First-principles data

Within r2SCAN+rVV10 with HSE06 band edges, S_N in C28H16Cu2FeN12 in P-1, no. 2 (site 2i at 0.2 0.79 0.02, in equilibrium with the phases into which the crystal would decompose) is found to have a formation energy with Fermi level in mid gap of 3.18 eV.

Within HSE06+SOC, gray arsenic is found to have a undoped Seebeck coefficient (300 K) of 9 μV/K, a undoped Seebeck coefficient (600 K) of 15 μV/K and a undoped Seebeck coefficient (900 K) of 14 μV/K.

Within DFT (r2SCAN), CuMn2GeS4 in I-42m is found to have a field gradient Vzz (S) of 9.49 ×10²¹ V/m², a field gradient's asymmetry (S) of 0.19, a quadrupole coupling size (S) of 15.9 MHz and a highest NQR line (S) of 8.01 MHz.

K3TeSeSBr in Pm was studied in DFT (r2SCAN), where its magnetic moment equals 0.0 μB per atom.